First-principles data

Q: What does r2SCAN give for HgNbO₃ (P2₁/c)?
A: The volume is 15.3 Å³/atom.